First-principles data

When TlSrSmBr₆ (space group P-31c) is calculated with HSE (remark: 4f levels left out), the calculated band-gap energy is 4.5 eV.